Computed values

Compound & Space group & Theory & Energy above the convex hull [meV atom⁻¹] & Energy of cohesion [eV atom⁻¹] & Total density of states (TDOS) at E$_F$ [per eV per atom] & γ$_{bare}$ [mJ/(mol K²)] & Calculated density [g cm⁻³] & Formation energy with SOC [eV atom⁻¹] \\
\hline
Zr2AuGa & P4/mmm & r2SCAN & 85 & 4.99 & 0.84 & 7.88 & 9.81 & -0.594 \\
Pd8AgBi2 & C2/m & r2SCAN & 38 & 3.82 & 0.39 & 10.1 & 12.18 & -0.126 \\